{"compound": "chalcopyrite InAlAs2", "space_group": "I-42d", "system": "Fe on In's site", "method": "r2SCAN+rVV10 with HSE06 band edges", "unpaired electron count at charge 0": 5, "unpaired electron count at charge -1": 4}
{"compound": "NaCl-type SYb", "lab value": "zone-centre LO phonon = 276 cm⁻¹ (77 K, IR)", "method": "r2SCAN+rVV10", "remark": "the same as without the splitting, since it is a metal in r²SCAN+rVV10", "highest Γ-point phonon frequency including LO-TO splitting [cm⁻¹]": 236}